DFT results

At the r²SCAN with HSE06's opening level, amorphous SiO2/largely crystalline HfO2 with an oxide layer of Ag, at 10.9×10¹⁴ cations/cm² (remark: a learned potential made the glass; this method failed its lab check) shows a calculated VBM-to-CBM gap of the slab of 2.249 eV.

At the r²SCAN with HSE06's opening level, the amorphous SiO2/largely crystalline HfO2 stack with an Sn–Zr oxide layer, 50% Sn and 50% Zr (remark: a learned potential made the glass) shows a calculated VBM-to-CBM gap of the slab of 4.071 eV.